First-principles data

Calculations on Au2O3 (Fdd2) with AM05 yield a unit cell volume of 524.4 Å³ and a number of atoms in the cell of 40.
With DFT (LDA), we obtain for Mg5TiSn2 (C222) a unit cell volume (Z = 2) of 323.9 Å³ and a volume per atom of 20.24 Å³.
Calculations on alpha-BeCl2 with rVV10 yield a unit cell volume (12 atoms) of 258.8 Å³.
With DFT (r2SCAN), we obtain for SnP3 (R-3m) a unit cell volume (hexagonal axes, Z = 6) of 511.0 Å³.
Calculations on TiNi2B2 (I4/mmm) with DFT (PBEsol) yield a unit cell volume (Z = 2) of 92.75 Å³.
Calculations on HfAl2F8 (C2/m) with DFT (PBEsol) yield a unit cell volume of 299.8 Å³, a number of formula units Z of 2 and a volume per atom of 13.63 Å³.
With rVV10, we obtain for Rh3P3I5F (P31m) a unit cell volume (12 atoms) of 302.1 Å³ and a volume per atom of 25.18 Å³.
With hybrid DFT (HSE06), we obtain for BIBO (BiB3O6) a unit cell volume (Z = 2) of 236.8 Å³.
Calculations on Zr2InC MAX phase (P63/mmc) with DFT (r2SCAN) yield a unit cell volume of 147.3 Å³ and a number of formula units Z of 2.
Calculations on Zn3InGaO6 (R3m) with DFT (r2SCAN) yield a unit cell volume (hexagonal axes) of 387.4 Å³ and a number of formula units Z of 3.
With r2SCAN+SOC, we obtain for GaSn2Bi (I-42d) a unit cell volume (16 atoms) of 543.0 Å³.
With LAK, we obtain for B11 TiAu (P4/nmm) a unit cell volume of 70.46 Å³ and a number of atoms in the cell of 4.
With SevenNet-l3i5 (machine-learned potential), we obtain for Cd3HgTe4 (R3m) a unit cell volume (hexagonal axes) of 876.8 Å³ and a number of formula units Z of 3.
With hybrid DFT (HSE06), we obtain for CdGaON (Pca21) a unit cell volume of 214.7 Å³ and a number of formula units Z of 4.
With DFT (r2SCAN), we obtain for Nb3W2Mo2 (R-3m) a unit cell volume (hexagonal axes) of 347.5 Å³ and a number of atoms in the cell of 21.
Calculations on BiNbO4 (Cmc21) with HISS yield a unit cell volume (24 atoms) of 329.6 Å³.